crystal & symmetry & functional & hole momentum relaxation time [fs] & hole mobility parallel to the c axis of a uniaxial crystal [cm²/Vs] & hole mobility along the highest-mobility axis (full matrix elements) [cm²/Vs] & magnitude of the Seebeck coefficient at a hole concentration of 10¹⁸ cm⁻³ in that model [μV/K] & hole density-of-states effective mass (HSE06 bands) [m_0] & electron mobility perpendicular to the c axis in a tetragonal, trigonal or hexagonal crystal [cm²/Vs] \\
\hline
CaP & P-62m & PBEsol, with HSE06's band energies & 26 & 110 & 110 & 400 & 0.58 & 22 \\